formula	space group	system	functional	remark	result
hexagonal BABF	P6̄2c	Be(B)	r²SCAN with HSE06 band edges	further charges may be stable	free-to-bound emission linewidth at 300 K (electron capture in charge state 0) 0.77 eV
tetragonal Ga₂CuAgSe₄	I4̄	Seᵢ	r²SCAN with HSE06 band edges	-	free-to-bound emission linewidth at 300 K (electron capture in charge state +1) 0.24 eV
Zn3BeS4	I-42m	interstitial S	r²SCAN with HSE06 band edges	-	full width at half maximum of the emission band at 300 K for hole capture at charge -2 0.60 eV
tetragonal SnCd₂SiP₄	I4̄	Sb(Sn)	r²SCAN with HSE06 band edges	-	full width at half maximum of the emission band at 300 K for hole capture at charge 0 0.28 eV
rhombohedral ScLu₃O₆	R3̄	V(O), Wyckoff position 18f (0.03, 0.21, 0.4)	r²SCAN with HSE06 band edges	-	free-to-bound emission linewidth at 300 K (electron capture in charge state +2) 0.60 eV
rhombohedral calcium cyanamide	R3̄m	Nᵢ	r²SCAN with HSE06 band edges	-	free-to-bound emission linewidth at 300 K (electron capture in charge state 0) 0.88 eV
orthorhombic zinc silicon nitride	Pna2₁	V(N), site 4a: 0.11 0.15 0.41	r²SCAN with HSE06 band edges	further charges may be stable	full width at half maximum of the emission band at 300 K for hole capture at charge 0 0.61 eV
orthorhombic AlLiK₂P₂	Ibam	Co(Li)	r²SCAN with HSE06 band edges	further charges may be stable	free-to-bound emission linewidth at 300 K (electron capture in charge state +1) 0.38 eV
tetragonal CuPN₂	I4̄2d	Mn(Cu)	r²SCAN with HSE06 band edges	-	full width at half maximum of the emission band at 300 K for hole capture at charge 0 0.49 eV
tetragonal TiHfBa₂O₆	P4mm	Nb(Ti)	r²SCAN with HSE06 band edges	further charges may be stable	full width at half maximum of the emission band at 300 K for hole capture at charge 0 0.62 eV
rhombohedral lithium hexafluorotantalate	R3̄	Liᵢ	r²SCAN with HSE06 band edges	further charges may be stable	full width at half maximum of the emission band at 300 K for hole capture at charge 0 0.56 eV
rhombohedral Ba₆SrZrB₆O₁₈	R3̄	K(Ba)	r²SCAN with HSE06 band edges	further charges may be stable	free-to-bound emission linewidth at 300 K (electron capture in charge state 0) 0.78 eV
4H-SiC	P63mc	Fe on C's site, site 2a at 0 0 0.19	r²SCAN with HSE06 band edges	-	full width at half maximum of the emission band at 300 K for hole capture at charge 0 0.46 eV
AgMgVO4	Pnma	F on O's site, site 4c at 0.38 0.25 0.71	r²SCAN with HSE06 band edges	further charges may be stable	full width at half maximum of the emission band at 300 K for hole capture at charge 0 0.59 eV
orthorhombic SmCsSiS₄	P2₁2₁2₁	Al(Si)	r²SCAN+rVV10 with HSE06 band edges	-	free-to-bound emission linewidth at 300 K (electron capture in charge state 0) 0.58 eV
tetragonal strontium tungstate	P4/nbm	Nb(W)	r²SCAN with HSE06 band edges	-	free-to-bound emission linewidth at 300 K (electron capture in charge state 0) 0.69 eV